## CN2Ni (P63/mmc, no. 194)
r²SCAN results
net magnetic moment: 0.00 μB/formula unit

## Fe2Sc3Si3 (Cmcm, no. 63)
r²SCAN results
net moment: 0.00 μB per formula unit

## Y2PtGe (P21/m)
PBEsol results
net moment per formula unit: 0.00 μB

## CuNi4Si2Zn (P4/mmm, no. 123)
r²SCAN results
magnetic moment per formula unit: 0.00 μB

## AgO6V2 (P-1, no. 2)
PBEsol+SOC results
remark: other calculations of this phase find no net moment
net magnetic moment: 0.99 μB per formula unit

## CoRhTe6Zr (P-3m1, no. 164)
r2SCAN+rVV10 results
total spin moment per formula unit: 0.00 μB

## LiSbO3 (R3c)
PBE results
magnetic moment per formula unit: 0.00 μB

## AlO2Rb (P212121, no. 19)
PBE results
total magnetic moment: 0.00 μB per formula unit

## AsI2SbZn4 (I-42m, no. 121)
r2SCAN+rVV10 results
total spin moment: 0.00 μB/formula unit

## Al2As3In (I-4m2, no. 119)
r2SCAN+rVV10 results
total magnetic moment: 0.00 μB per formula unit

## BrNbO2 (Ama2, no. 40)
r²SCAN results
total spin moment per formula unit: 0.00 μB

## Na2Mn3O7 (P-1)
r2SCAN+U results
remark: the magnetic order is undecided
net moment: 9.0 μB per formula unit

## GaPt3Ru3 (P4mm, no. 99)
r²SCAN results
net moment: 0.00 μB per formula unit

## Sr2Mn4Si3Ge (Amm2)
HSEsol results
remark: another spin order may be lower
net magnetic moment: 13.89 μB/formula unit

## Rh10Pt2As3 (Cmmm)
r²SCAN results
remark: the magnetic order is undecided
magnetic moment: 0.97 μB/formula unit

## Al4C4Mg3S (P63/mmc, no. 194)
r²SCAN results
total spin moment: 0.00 μB/formula unit

## NiSiTi4 (P4/mcc, no. 124)
r²SCAN results
magnetic moment: 0.00 μB per formula unit

## MnSe36W17 (Amm2, no. 38)
r2SCAN+rVV10 results
remark: the magnetic order is undecided
magnetic moment: 1.00 μB/formula unit

## OsTaTe4 (C2/m)
r2SCAN+rVV10 results
total spin moment: 0.00 μB per formula unit

## RbNbOCl4 (P4)
r²SCAN results
magnetic moment: 0.00 μB/formula unit

## CaLuPd2 (Fm-3m, no. 225)
PBEsol results
total spin moment: 0.00 μB per formula unit

## Al2MnO4 spinel
BEEF-vdW results
remark: in its own antiferromagnetic order
total magnetic moment per formula unit: 0.00 μB

## Fe5GaIn2 (P4/mmm, no. 123)
PBEsol results
remark: another spin order may be lower
magnetic moment: 10.62 μB per formula unit

## Mn6N2SnZn (P4/mmm, no. 123)
mTASK results
remark: another spin order may be lower
magnetic moment: 24.35 μB/formula unit